First-principles data

crystal & method & remark & added stack thickness Δt [Å] & ΔE per cation vs. crystalline oxide [eV] \\
\hline
stack with a mixed oxide of lanthanum (75%) and cerium (25%) between amorphous SiO$_2$ and amorphous HfO$_2$ & r²SCAN & a learned potential made the glass & 2.96 & -0.320 \\